{"formula": "rhombohedral NaYS2(0001) on top of α-Mg3Sb2(10-11), lattice match 2", "xc": "r2SCAN+rVV10 with HSE06 band edges", "VBO (NaYS2 − Mg3Sb2) [eV]": -2.81, "CBO (NaYS2 − Mg3Sb2) [eV]": -0.150}
{"formula": "cation-ordered rock-salt Li3NbO4(100) on top of monoclinic Ga2O3(100)", "xc": "r2SCAN+rVV10 with HSE06 band edges", "VBO (Li3NbO4 − Ga2O3) [eV]": -0.19, "CBO (Li3NbO4 − Ga2O3) [eV]": 1.13}
{"formula": "P63/mmc CaIn2P2(0001) on I-42m Ag2BaGeS4(100)", "xc": "r2SCAN+rVV10 with HSE06 band edges", "VBO (CaIn2P2 − Ag2BaGeS4) [eV]": 0.66, "CBO (CaIn2P2 − Ag2BaGeS4) [eV]": 0.17}
{"formula": "chalcopyrite CuInTe2(110) on top of zinc-blende AlSb(110)", "xc": "r2SCAN+rVV10 with dielectric-dependent hybrid r2SCAN band edges", "VBO (CuInTe2 − AlSb) [eV]": 0.16}
{"formula": "Cmc21 Y3GaO6(110) on Pmc21 InGaN2(110) [wurtzite (10-10)]", "xc": "r2SCAN+rVV10 with HSE06 band edges", "VBO (Y3GaO6 − InGaN2) [eV]": -1.55, "CBO (Y3GaO6 − InGaN2) [eV]": 2.29}
{"formula": "scheelite-type SrZnF4(001) on top of cubic Si(100)", "xc": "r2SCAN+rVV10 with HSE06 band edges", "VBO (SrZnF4 − Si) [eV]": -5.49, "CBO (SrZnF4 − Si) [eV]": 1.05}
{"formula": "cubic Cs2TeCl6(100) on top of fergusonite GdNbO4(010)", "xc": "r2SCAN+rVV10 with HSE06 band edges", "remark": "4f levels left out", "VBO (Cs2TeCl6 − GdNbO4) [eV]": 1.29, "CBO (Cs2TeCl6 − GdNbO4) [eV]": -0.707}
{"formula": "hexagonal CuScO2(11-22) on top of cubic Ge(100), lattice match 3", "xc": "r2SCAN+rVV10 with HSE06 band edges", "VBO (CuScO2 − Ge) [eV]": -1.67, "CBO (CuScO2 − Ge) [eV]": 1.31}
{"formula": "orthorhombic Sb2S3(100) on top of orthorhombic Bi2S3(100)", "xc": "r2SCAN+rVV10 with HSE06 band edges", "VBO (Sb2S3 − Bi2S3) [eV]": 0.32}
{"formula": "cubic InAs(110) on top of cubic InP(110)", "xc": "r2SCAN+rVV10", "VBO (InAs − InP) [eV]": 0.36}
{"formula": "tetragonal ThOSe(001) on top of orthorhombic PtF4(100)", "xc": "r2SCAN+rVV10 with HSE06 band edges", "VBO (ThOSe − PtF4) [eV]": 2.10, "CBO (ThOSe − PtF4) [eV]": 0.11}
{"formula": "Pnma Mg2SiO4(100) on Pmn21 Cu2ZnSiS4(110)", "xc": "r2SCAN+rVV10 with HSE06 band edges", "VBO (Mg2SiO4 − Cu2ZnSiS4) [eV]": -2.55, "CBO (Mg2SiO4 − Cu2ZnSiS4) [eV]": 1.53}
{"formula": "β-In2S3(001) on top of cubic CsPbCl3(100)", "xc": "r2SCAN+rVV10 with HSE06 band edges", "VBO (In2S3 − CsPbCl3) [eV]": -0.93}
{"formula": "trirutile Bi2MgO6(110) on top of cubic GaAs(110)", "xc": "r2SCAN+rVV10 with HSE06 band edges", "VBO (Bi2MgO6 − GaAs) [eV]": -1.47, "CBO (Bi2MgO6 − GaAs) [eV]": -1.70}
{"formula": "Imma Zn2SnO4(011) [spinel (111)] on I41/a SrAu2O4(100)", "xc": "r2SCAN+rVV10 with HSE06 band edges", "VBO (Zn2SnO4 − SrAu2O4) [eV]": 0.37, "CBO (Zn2SnO4 − SrAu2O4) [eV]": 0.05}
{"formula": "stannite Ag2ZnSnS4(001) on top of rhombohedral NaInS2(10-14)", "xc": "r2SCAN+rVV10 with HSE06 band edges", "VBO (Ag2ZnSnS4 − NaInS2) [eV]": 0.895, "CBO (Ag2ZnSnS4 − NaInS2) [eV]": -0.584}